L12 HfIr3 was studied in r2SCAN, where its cell volume (Z = 1) equals 61.26 Å³. Within r²SCAN+D4, Ba2Cu3O4Cl2 in I4/mmm, #139 is found to have a volume of the conventional unit cell (22 atoms) of 420.6 Å³. Within r²SCAN+D3(BJ), Al2SnSe in I-42d, #122 is found to have a unit-cell volume (Z = 4) of 424.3 Å³. Within r2SCAN, CsAgTe in Pmma is found to have a conventional cell volume (Z = 2) of 248.8 Å³ and a volume per atom of 41.47 Å³. Within AM05, MnB2 (manganese diboride) in P6/mmm, #191 is found to have a volume of the conventional unit cell of 22.16 Å³ and a number of formula units Z of 1. In6AsSb5 in Pmm2, #25 was studied in rMS-RPBEl, where its cell volume (Z = 1) equals 416.6 Å³. epsilon-Ti2N in P42/mnm was studied in HSE06, where its volume of the unit cell (6 atoms) equals 72.42 Å³ and its volume per atom equals 12.07 Å³. AlInN2 in P-4m2, #115 was studied in r²SCAN+D4, where its unit cell volume equals 50.76 Å³ and its number of formula units Z equals 1.